Simulation summary

amorphous ZrO2, interstitial Ti, mean over sites by hybrid DFT (HSE06) (remark: this method missed its lab check; a learned potential made the glass; only 3 of 6 sites gave a value) -> vertical charge transition level above the VBM, charge +3 to +2 4.59 eV, vertical trap depth below the conduction band edge for q = +3 → +2 0.63 eV
glassy O-Al-Mg (28.6 at.% Al and 14.3 at.% Mg, balance O), W substituting for Al, mean over sites by hybrid DFT (HSE06) (remark: this method missed its lab check; a learned potential made the glass; often inside a band) -> vertical charge transition level above the VBM, charge +1 to 0 5.37 eV, vertical trap depth below the conduction band edge for q = +1 → 0 -0.20 eV
glassy O-La-Al (20 at.% La and 20 at.% Al, balance O), As substituting for O, mean over sites by hybrid DFT (HSE06) (remark: this method missed its lab check; a learned potential made the glass) -> vertical charge transition level above the VBM, charge -1 to 0 1.84 eV, vertical trap depth below the conduction band edge for q = -1 → 0 3.43 eV
glassy O-Sc (40 at.% Sc, balance O), interstitial C atom, mean over sites by hybrid DFT (HSE06) (remark: this method missed its lab check; a learned potential made the glass) -> vertical charge transition level above the VBM, charge +1 to +2 1.94 eV, vertical trap depth below the conduction band edge for q = +1 → +2 3.54 eV, vertical charge transition level above the VBM, charge +1 to 0 5.02 eV, vertical trap depth below the conduction band edge for q = +1 → 0 0.47 eV, vertical charge transition level above the VBM, charge 0 to +1 1.87 eV, vertical trap depth below the conduction band edge for q = 0 → +1 3.61 eV
glassy O-Al-Hf (25 at.% Al and 12.5 at.% Hf, balance O), As substituting for Hf, mean over sites by hybrid DFT (HSE06) (remark: this method missed its lab check; a learned potential made the glass) -> vertical charge transition level above the VBM, charge -1 to 0 0.59 eV, vertical trap depth below the conduction band edge for q = -1 → 0 5.14 eV
glassy Al-O-N (42.9 at.% O and 14.3 at.% N, balance Al), interstitial F atom, mean over sites by hybrid DFT (HSE06) (remark: this method missed its lab check in oxides; a learned potential made the glass; only 1 of 6 sites gave a value) -> vertical charge transition level above the VBM, charge -1 to 0 0.27 eV, vertical trap depth below the conduction band edge for q = -1 → 0 4.25 eV
glassy O-Nb (28.6 at.% Nb, balance O), Pb substituting for Nb, mean over sites by hybrid DFT (HSE06) (remark: this method missed its lab check; a learned potential made the glass; only 1 of 6 sites gave a value) -> vertical charge transition level above the VBM, charge -1 to 0 0.62 eV, vertical trap depth below the conduction band edge for q = -1 → 0 3.61 eV
glassy O-In (40 at.% In, balance O), B substituting for In, mean over sites by hybrid DFT (HSE06) (remark: this method missed its lab check; a learned potential made the glass; only 1 of 6 sites gave a value) -> vertical charge transition level above the VBM, charge +1 to 0 2.62 eV, vertical trap depth below the conduction band edge for q = +1 → 0 -0.71 eV
amorphous SrTiO3, interstitial Cl, mean over sites by hybrid DFT (HSE06) (remark: this method missed its lab check; a learned potential made the glass) -> vertical charge transition level above the VBM, charge 0 to -1 3.19 eV, vertical trap depth below the conduction band edge for q = 0 → -1 1.62 eV
glassy O-Y (40 at.% Y, balance O), Hf substituting for Y, mean over sites by hybrid DFT (HSE06) (remark: this method missed its lab check; a learned potential made the glass; only 1 of 6 sites gave a value) -> vertical charge transition level above the VBM, charge -1 to 0 2.92 eV, vertical trap depth below the conduction band edge for q = -1 → 0 2.18 eV
glassy O-Te (33.3 at.% Te, balance O), interstitial N atom, mean over sites by hybrid DFT (HSE06) (remark: this method missed its lab check; a learned potential made the glass; only 3 of 6 sites gave a value) -> vertical charge transition level above the VBM, charge -2 to -1 0.85 eV, vertical trap depth below the conduction band edge for q = -2 → -1 3.06 eV
glassy O-Zr-Al (18.2 at.% Zr and 18.2 at.% Al, balance O), interstitial Cu atom, mean over sites by hybrid DFT (HSE06) (remark: this method missed its lab check; a learned potential made the glass; only 3 of 6 sites gave a value) -> vertical charge transition level above the VBM, charge 0 to +1 2.53 eV, vertical trap depth below the conduction band edge for q = 0 → +1 2.79 eV, vertical charge transition level above the VBM, charge 0 to -1 4.84 eV, vertical trap depth below the conduction band edge for q = 0 → -1 0.48 eV
glassy O-La-Hf (18.2 at.% La and 18.2 at.% Hf, balance O), H substituting for O, mean over sites by hybrid DFT (HSE06) (remark: this method missed its lab check; a learned potential made the glass; only 2 of 6 sites gave a value) -> vertical charge transition level above the VBM, charge 0 to +1 3.56 eV, vertical trap depth below the conduction band edge for q = 0 → +1 1.84 eV, vertical charge transition level above the VBM, charge -1 to 0 3.48 eV, vertical trap depth below the conduction band edge for q = -1 → 0 1.91 eV
glassy Al-N (50 at.% N, balance Al), Te substituting for Al, mean over sites by hybrid DFT (HSE06) (remark: this method missed its lab check in oxides; a learned potential made the glass) -> vertical charge transition level above the VBM, charge +3 to +2 1.93 eV, vertical trap depth below the conduction band edge for q = +3 → +2 1.59 eV, vertical charge transition level above the VBM, charge +2 to +1 1.34 eV, vertical trap depth below the conduction band edge for q = +2 → +1 2.16 eV, vertical charge transition level above the VBM, charge 0 to +1 1.07 eV, vertical trap depth below the conduction band edge for q = 0 → +1 2.45 eV
glassy Si-N-O (40 at.% N and 20 at.% O, balance Si), Tl substituting for Si, mean over sites by hybrid DFT (HSE06) (remark: this method missed its lab check in oxides; a learned potential made the glass; often inside a band) -> vertical charge transition level above the VBM, charge -1 to -2 5.31 eV, vertical trap depth below the conduction band edge for q = -1 → -2 -0.60 eV
glassy O-Si-N (36.4 at.% Si and 18.2 at.% N, balance O), F substituting for N, mean over sites by hybrid DFT (HSE06) (remark: this method missed its lab check in oxides; a learned potential made the glass; HSE06 spreads holes too much in silica; only 1 of 6 sites gave a value) -> vertical charge transition level above the VBM, charge 0 to -1 6.22 eV, vertical trap depth below the conduction band edge for q = 0 → -1 -0.61 eV
glassy O-In-Ga-Zn (14.3 at.% In, 14.3 at.% Ga and 14.3 at.% Zn, balance O), Sn substituting for In, mean over sites by hybrid DFT (HSE06) (remark: this method missed its lab check; a learned potential made the glass) -> vertical charge transition level above the VBM, charge -1 to 0 1.34 eV, vertical trap depth below the conduction band edge for q = -1 → 0 1.35 eV
glassy O-Si (33.3 at.% Si, balance O), interstitial N atom, mean over sites by hybrid DFT (HSE06) (remark: this method missed its lab check; a learned potential made the glass; HSE06 spreads holes too much in silica) -> vertical charge transition level above the VBM, charge +1 to 0 4.43 eV, vertical trap depth below the conduction band edge for q = +1 → 0 3.06 eV, vertical charge transition level above the VBM, charge 0 to +1 0.51 eV, vertical trap depth below the conduction band edge for q = 0 → +1 6.98 eV, vertical charge transition level above the VBM, charge 0 to -1 7.13 eV, vertical trap depth below the conduction band edge for q = 0 → -1 0.36 eV